Simulation summary

NiNb₂Si₂ (space group C2/m, no. 12) | r2SCAN | ε_1 at 633 nm: 6.5 | absorptive part ε_2 of the complex permittivity for 633 nm light: 22
Sr2Cu2ZnAl (space group Ibam) | r2SCAN | ε_1 at 633 nm: -13 | absorptive part ε_2 of the complex permittivity for 633 nm light: 12
GaRh₅Ca₂B₂ (space group P4/mbm, no. 127) | r2SCAN | ε_1 at 633 nm: 2.8 | absorptive part ε_2 of the complex permittivity for 633 nm light: 16
La6AgIn (space group I4/mmm) | r2SCAN | ε_1 at 633 nm: -12 | absorptive part ε_2 of the complex permittivity for 633 nm light: 23
Sn₄Ag₃Sr₂Ge (space group P4̄m2, no. 115) | r2SCAN | ε_1 at 633 nm: -0.14 | absorptive part ε_2 of the complex permittivity for 633 nm light: 15
Sn₃In₃La₂ (space group Pmmm, no. 47) | r2SCAN | ε_1 at 633 nm: -17 | absorptive part ε_2 of the complex permittivity for 633 nm light: 20
Ta₃In₂S₆ (space group R32, no. 155) | r2SCAN | ε_1 at 633 nm: 7.5 | absorptive part ε_2 of the complex permittivity for 633 nm light: 9.1
Mg₃Gd (space group Fm3̄m, no. 225) | r2SCAN | ε_1 at 633 nm: -3.9 | absorptive part ε_2 of the complex permittivity for 633 nm light: 23
SnZn₈Mg₃ (space group P3m1, no. 156) | r2SCAN | ε_1 at 633 nm: -38 | absorptive part ε_2 of the complex permittivity for 633 nm light: 32
Zr2Ni9Ge (space group P4/mmm) | r2SCAN | ε_1 at 633 nm: -7.1 | absorptive part ε_2 of the complex permittivity for 633 nm light: 36
Mo₄TiHf (space group F4̄3m, no. 216) | r2SCAN | ε_1 at 633 nm: 0.64 | absorptive part ε_2 of the complex permittivity for 633 nm light: 41
Ti5CrFe4 (space group P4/mmm) | r2SCAN | ε_1 at 633 nm: 18 | absorptive part ε_2 of the complex permittivity for 633 nm light: 34
Y₅GeS₄ (space group I4/m, no. 87) | r2SCAN | ε_1 at 633 nm: 2.0 | absorptive part ε_2 of the complex permittivity for 633 nm light: 3.1
Ta₂Lu₂O₇ (space group Fd3̄m, no. 227) | r2SCAN | ε_1 at 633 nm: 0.77 | absorptive part ε_2 of the complex permittivity for 633 nm light: 3.3
FeCo2Ni (space group I-4m2) | r2SCAN | ε_1 at 633 nm: -7.4 | absorptive part ε_2 of the complex permittivity for 633 nm light: 26
Sn₃CuBa₂ (space group Fmmm, no. 69) | r2SCAN | ε_1 at 633 nm: 2.9 | absorptive part ε_2 of the complex permittivity for 633 nm light: 17